First-principles data

| Formula | Symmetry | System | Method | Remark | Result |
|---|---|---|---|---|---|
| HoFeTeO6 | P-31c, no. 163 | - | HSE06 | 4f levels left out | theoretical Eg 3.88 eV |
| La2YGe2 | P4/mbm, no. 127 | - | r²SCAN | - | La magnetic moment 0.06 μB; Y magnetic moment 0.19 μB |
| RbMnPaSe4 | P21/m, no. 11 | - | r2SCAN+rVV10 | - | E_above_hull 64 meV per atom; cohesion energy 4.48 eV per atom; D_calc 5.69 g/cc; DFT+SOC formation energy -1.352 eV per atom |
| Sc4PdNi2Cu | R-3m, no. 166 | (10-10)-plane biaxial strain: +1% | PBEsol | - | lowest optical-branch frequency at the BZ center (negative for an imaginary mode) 72.30 cm^-1 |
| Ca2Au5Si | I4mm, no. 107 | - | r²SCAN | - | electric field gradient (EFG) Vzz at calcium nuclei 3.06 ×10²¹ V/m²; asymmetry parameter η of the Ca EFG tensor 0.41; Ca quadrupolar coupling constant CQ (absolute value) 3.02 MHz; highest-frequency Ca NQR line 0.636 MHz; asymmetry parameter η of the Si EFG tensor 0.00 |
| FePtAl2 | P4/mmm, no. 123 | - | r²SCAN | - | reflectance (λ = 450 nm) 44 %; reflectance (λ = 550 nm) 50 %; reflectance (λ = 633 nm) 45 %; reflectance (λ = 650 nm) 44 % |
| α-CdCrO4 | - | 600 K | r²SCAN | - | frequency ω at which the normalized cumulative κL of 100 nm grains reaches 50% 55 cm^-1; frequency ω at which the normalized cumulative κL of 100 nm grains reaches 90% 203 cm^-1 |
| La3Pd4Ge2 | C2/m, no. 12 | - | r²SCAN | - | B0 89 GPa |
| Sb8Se9S3 | P-1 | - | HSE06 | - | conductivity-to-relaxation-time ratio (undoped, most conductive direction, 900 K) 0.0031 ×10¹⁸ per Ω m s; second-largest principal value of intrinsic σ/τ at 900 K 0.00091 ×10¹⁸ per Ω m s; undoped σ/τ along the least conducting axis at 900 K 0.00025 ×10¹⁸ per Ω m s |
| OsCoSn4 | I422, no. 97 | - | PET-OMat-S (machine-learned potential) | - | isotropic shear modulus μ (Hill approximation) 51.64 GPa; VRH Young's modulus 135.1 GPa; C11 195.5 GPa; C12 64.11 GPa; C13 90.84 GPa; C33 175.3 GPa |
| LaTa4Ge2 | Cmmm, no. 65 | - | r²SCAN | - | atomic volume 19.9 Å³ per atom |
| Ag2TiF6 | P42/mnm, no. 136 | Nb(Ti) defect | r2SCAN with HSE06 band edges | further charges may be stable | E_rel (h⁺ capture at q = 0) 0.94 eV; average phonon energy for hole capture in charge state 0 56 meV; lower bound on the Huang–Rhys factor S for hole capture in charge state 0 16.7 |